Computed values

La5AsSe4 in I4/mmm was studied in r2SCAN+rVV10, where its modulus of rigidity (G) equals 38.2 GPa, its E-modulus equals 98.1 GPa, its Poisson's ratio ν equals 0.28, its density ρ equals 6.36 g cm⁻³, its bulk modulus B equals 75.2 GPa and its universal anisotropy index A^U equals 2.5.
Within r2SCAN, the (110) face of CeZr2GeO8 in I-42m is found to have a surface energy per unit area of 1.30 J m-2.
Within r2SCAN, Cu14AuAs in Amm2 is found to have a DOS at E_F of 0.32 per eV per atom.
Within an index that was given by hand, Y2Pd2O5 in P4_2/m (gap: HSE06, wavelength: 193, period: 100, width: 30, height: 150) (remark: with an index that was given by hand) is found to have a WGP extinction ratio at 193 nm of 56.4 dB, a TM transmittance of the wire-grid polarizer at 193 nm of 27 %, a refractive index n of the film at 193 nm of 2.22 and an extinction coefficient k of the film at 193 nm of 1.18.
ullmannite-type IrSbSe was studied in HSE06, where its heat of formation equals -0.65 eV/atom.
Within r2SCAN+rVV10, ZnMnGa4Se8 in C2 is found to have an rms vibrational amplitude of Ga in the a direction at 298 K of 0.108 Å, an rms displacement of Ga along the b axis at 298 K of 0.101 Å, a 298 K rms displacement ⟨u_c²⟩^(1/2) of gallium atoms of 0.106 Å, an rms vibrational amplitude of Se in the a direction at 298 K of 0.105 Å, an rms displacement of Se along the b axis at 298 K of 0.104 Å and a 298 K rms displacement ⟨u_c²⟩^(1/2) of selenium atoms of 0.103 Å.
Within r2SCAN+U+rVV10, WOI3 in P4_2/mnm is found to have a vib. free energy (50 K) of 31 meV per atom, a vib. free energy (100 K) of 24 meV per atom, a vib. free energy (200 K) of -1 meV per atom, a vib. free energy (298 K) of -37 meV per atom, a vib. free energy (600 K) of -189 meV per atom and a vib. free energy (1000 K) of -450 meV per atom.
MnNi4Pt4 in I4/mmm was studied in r2SCAN + spin-orbit coupling, where its spin magnetization equals 0.82 T.